DFT results

| Crystal | Space group | Functional | μ_0M_s [T] | Degree of spin polarisation at the Fermi energy [%] |
|---|---|---|---|---|
| orthorhombic Cr5W | Cmmm | r2SCAN | 0.016 | -5 |